| compound | symmetry | functional | result |
|---|---|---|---|
| LaInS2 (lanthanum indium sulfide) | R-3m, #166 | DFT-PBEsol | volume of the conventional unit cell (hexagonal axes) 331.5 Å³; number of formula units Z 3 |
| WSnS4 | P1 | rVV10 | volume of the conventional unit cell (6 atoms) 131.0 Å³ |
| MnNi4 | I4/mmm | MEAM (force field) | volume of the conventional unit cell 112.2 Å³; number of formula units Z 2 |
| ThCr2Si2-type Co2Si2Sr | - | r2SCAN+rVV10 | volume of the conventional unit cell 162.9 Å³; number of atoms in the cell 10 |
| Mg2Pb3S5 (magnesium lead sulfide) | R-3m, #166 | OFR2 | volume of the conventional unit cell (hexagonal axes) 669.4 Å³; number of formula units Z 3; volume per atom 22.31 Å³ |
| Sr-Rh-Ga compound SrRhGa | P4/nmm, #129 | DFT-r2SCAN | volume of the conventional unit cell 143.5 Å³; number of formula units Z 2 |
| RbGeBr3 (rubidium germanium bromide) | R-3, #148 | r2SCAN+rVV10 | volume of the conventional unit cell (hexagonal axes, Z = 6) 1108 Å³ |
| Au-Pt compound AuPt | P-6m2, #187 | LAK | volume of the conventional unit cell (Z = 1) 43.47 Å³ |